- HfPbTl2Se4 [#15]: r²SCAN+rVV10 volume of the conventional unit cell (Z = 4) 894.7 Å³
- Cd4RbCs3O2Se4 [#1]: DFT (r2SCAN) unit cell volume 410.7 Å³, number of formula units Z 1
- rhombohedral indium(III) oxide: r²SCAN+rVV10 cell volume (hexagonal axes, Z = 6) 379.2 Å³
- C16H6S6 [P21/c]: r²SCAN+rVV10 volume of the conventional unit cell 709.0 Å³, number of formula units Z 2
- TiScN2 [#141]: DFT-PBE unit cell volume (16 atoms) 166.7 Å³, volume per atom 10.42 Å³
- HgPbSeTe [#160]: DFT (r2SCAN) volume of the conventional unit cell (hexagonal axes) 361.7 Å³, number of formula units Z 3, volume per atom 30.14 Å³
- Cs5AsO4F2 [#38]: r²SCAN+rVV10 unit cell volume 590.2 Å³, number of atoms in the cell 24
- Al2Zn3Pd2 [#12]: PET-OMat-S (machine-learned potential) unit cell volume 204.8 Å³, number of formula units Z 2
- SnCd30Se21S11 [#8]: r²SCAN+rVV10 cell volume (126 atoms) 3430 Å³
- SnK2HCl5 [#36]: r²SCAN+rVV10 volume of the unit cell 930.2 Å³, number of formula units Z 4
- Tl2InGaTe4 [I-42m]: r²SCAN+rVV10 unit cell volume (16 atoms) 508.2 Å³
- Al2HgNi3 [#123]: PET-OMat-S (machine-learned potential) conventional cell volume 79.50 Å³, number of atoms in the cell 6
- SrLaF4 [P4/mmm]: DFT (r2SCAN) volume of the conventional unit cell 98.94 Å³, number of atoms in the cell 6, volume per atom 16.49 Å³
- AlSc5N6 [#164]: DFT (r2SCAN) cell volume V 130.3 Å³, number of formula units Z 1
- NbWSe2Te2 [P3m1]: rVV10 conventional cell volume 148.6 Å³, number of atoms in the cell 6
- Bi10NbZrLa6 [#162]: DFT-PBEsol volume of the conventional unit cell (18 atoms) 521.7 Å³, volume per atom 28.99 Å³